DFT results

Formula  Space group  Method  Result
InGa2AuSb4  Pmm2  PET-OMat-S (machine-learned potential)  unit-cell volume (8 atoms) 252.0 Å³
V2ZrLi2O5  C2/c  DFT-r2SCAN  cell volume 384.8 Å³; number of atoms in the cell 40; volume per atom 9.620 Å³
Al4Ba  I4/mmm  DFT-r2SCAN  unit cell volume (Z = 2) 236.4 Å³; volume per atom 23.64 Å³
AlRbS2  Ama2  DFT-HSE06  unit-cell volume (16 atoms) 518.6 Å³
ordered Si0.75Ge0.25O2  Pmmm  DFT-PBEsol  cell volume V (12 atoms) 99.01 Å³
ScB5N6  Amm2  PBE+D3(BJ)  cell volume V (24 atoms) 229.0 Å³
La2SeSO6Cl2  Pm  DFT-PBEsol  volume of the unit cell 271.9 Å³; number of formula units Z 1
ScBN2  P4/mmm  PET-OMAD-S (machine-learned potential)  cell volume V (Z = 1) 36.48 Å³